Simulation summary

monoclinic Sn₂Hf₃Ga₄O₁₆ [C2/m] was studied in r2SCAN, where its volume equals 12.1 A^3/atom.

tetragonal MgEr₂Ge₂ [P4/mbm] was studied in r2SCAN, where its Drude plasma energy ħΩ_p equals 2.75 eV, its root mean square (RMS) electron velocity on the Fermi surface equals 5.16 ×10⁵ m/s, its ρ·λ equals 34.7 ×10⁻¹⁶ Ω m², its smallest intraband plasma frequency equals 2.41 eV, its Drude plasma energy (maximum over directions) equals 3.34 eV and its resistivity scaling figure of merit ρλ for the best axis equals 23.5 ×10⁻¹⁶ Ω m².

Within r2SCAN, monoclinic AgTeO₃ [P2₁/m] is found to have an average phonon frequency of the Ag atoms of 73 1/cm, an average phonon frequency of the Te atoms of 209 1/cm and an average phonon frequency of the O atoms of 416 1/cm.

orthorhombic SnAuYS₃ [Cmcm] was studied in r2SCAN, where its E_hull equals 46 meV/atom, its cohesive energy equals 4.44 eV per atom, its theoretical density equals 5.69 g cm⁻³ and its formation energy per atom including spin-orbit coupling equals -1.155 eV per atom.

Y2NiRhB2N2 [P-4m2] was studied in r2SCAN, where its interband part of Im ε(ω) at a photon energy of 3 eV equals 9.7 and its interband part of Im ε(ω) at a photon energy of 5 eV equals 5.8.

Within r2SCAN+rVV10, monoclinic C₁₃H₁₉NO₃ [P2₁] is found to have an E_hull of 171 meV/atom, a cohesive energy of 4.61 eV per atom and a theoretical density of 1.38 g cm⁻³.

Within r2SCAN, tetragonal Au₅Ag₃Nb₄ [I4mm] is found to have a volume of 17.6 A^3/atom.

Within r2SCAN + SOC, n-type carriers in half-Heusler BiPtSc (remark: The undoped crystal's own electrons and holes change the coefficient by 10 μV/K or more up to 10¹⁹ per cm³ at 300 K, up to 10²⁰ at 600 K and up to 10²⁰ at 900 K, and the second set's often at heavier doping and lower temperature too. Those values hang on the gap, and on giving electrons and holes the same relaxation time. HSE06 gives these bands no gap) is found to have a thermopower S with 1e+18 carriers/cm³ at 600 K of -3 μV K⁻¹, a thermopower S with 1e+19 carriers/cm³ at 600 K of -39 μV K⁻¹, a thermopower S with 1e+20 carriers/cm³ at 600 K of -123 μV K⁻¹ and a thermopower S with 1e+21 carriers/cm³ at 600 K of -92 μV K⁻¹.